Q: What does r²SCAN give for Al$_{7}$Zn$_{2}$ [P$\bar{3}$1m, #162]?
A: The Zn 3d PDOS at E$_{F}$ (states/eV/Zn atom) is 0.017 and the Al 3p PDOS at E$_{F}$ (states/eV/Al atom) is 0.27.

Q: What does r²SCAN give for AmNO$_{2}$Ta [Ama2, #40]?
A: The Am 6d PDOS at E$_{F}$ (states/eV/Am atom) is 0.015, the Am 5f PDOS at E$_{F}$ (states/eV/Am atom) is 0.48, the Ta 5d PDOS at E$_{F}$ (states/eV/Ta atom) is 0.043, the O 2p PDOS at E$_{F}$ (states/eV/O atom) is 0.010 and the N 2p PDOS at E$_{F}$ (states/eV/N atom) is 0.016.

Q: What does r²SCAN+U give for CsI$_{8}$PuRb$_{2}$ [P2/m, #10]?
A: The Pu 6d PDOS at E$_{F}$ (states/eV/Pu atom) is 0.001, the Pu 5f PDOS at E$_{F}$ (states/eV/Pu atom) is 2.46 and the I 5p PDOS at E$_{F}$ (states/eV/I atom) is 0.11.

Q: What does r²SCAN give for As$_{2}$MgPd$_{5}$ [C2/m, #12]?
A: The Pd 4d PDOS at E$_{F}$ (states/eV/Pd atom) is 0.29, the As 4s PDOS at E$_{F}$ (states/eV/As atom) is 0.074 and the As 4p PDOS at E$_{F}$ (states/eV/As atom) is 0.49.